Formula & Space group & Method & Result \\
\hline
Fe1 In2 Te4 & I-42m & r2SCAN+rVV10 & distance to the convex hull 28 meV per atom; cohesion energy 3.19 eV atom⁻¹; crystal density 5.60 g/cm3; formation energy with SOC -0.296 eV atom⁻¹ \\
C13H8CuF3N2Se & C2/m & r2SCAN+rVV10 & distance to the convex hull 297 meV per atom; cohesion energy 5.16 eV atom⁻¹; crystal density 2.09 g/cm3 \\
Ca2 Rb2 Se6 U1 & C2/m & r2SCAN+rVV10 & distance to the convex hull 68 meV per atom; cohesion energy 4.25 eV atom⁻¹; crystal density 4.45 g/cm3; formation energy with SOC -1.692 eV atom⁻¹ \\
Ca3 Mn2 O12 Si3 & I41/a & r2SCAN+U & distance to the convex hull 5 meV per atom; crystal density 3.82 g/cm3 \\
Cd1 O5 Se2 & C2/c & r2SCAN & distance to the convex hull 0.0 meV per atom; cohesion energy 3.52 eV atom⁻¹; crystal density 4.79 g/cm3 \\
HgCdSnSe4 & I-4 & r2SCAN+rVV10 & distance to the convex hull 14 meV per atom; cohesion energy 2.79 eV atom⁻¹; crystal density 6.29 g/cm3; formation energy with SOC -0.458 eV atom⁻¹ \\
Sc2Cr2O7 & C2/m & r2SCAN+U & distance to the convex hull 71 meV per atom; crystal density 3.69 g/cm3 \\
Cd1 Cu1 O6 Se2 & P21/c & r2SCAN+U & distance to the convex hull 0.0 meV per atom; crystal density 5.00 g/cm3 \\
C7H9Cl2GaN & C2/m & r2SCAN+rVV10 & distance to the convex hull 115 meV per atom; cohesion energy 4.56 eV atom⁻¹; crystal density 1.75 g/cm3 \\
PbGd2F8 & C2/m & r2SCAN & distance to the convex hull 27 meV per atom; cohesion energy 5.51 eV atom⁻¹; crystal density 7.30 g/cm3; formation energy with SOC -3.841 eV atom⁻¹ \\
C9H10AgNO2 & P21 & r2SCAN+rVV10 & distance to the convex hull 170 meV per atom; cohesion energy 4.84 eV atom⁻¹; crystal density 2.14 g/cm3 \\
I8 Pb3 Tl2 & C2/m & r2SCAN+rVV10 & distance to the convex hull 41 meV per atom; cohesion energy 2.67 eV atom⁻¹; crystal density 5.74 g/cm3; formation energy with SOC -0.606 eV atom⁻¹ \\